{"compound": "Nb2O2BrF5", "space_group": "#2", "method": "rev-vdW-DF2", "mean atomic volume [A^3/atom]": 18.1}
{"compound": "Cu2HgO4", "space_group": "#88", "method": "r2SCAN+U", "mean atomic volume [A^3/atom]": 11.1}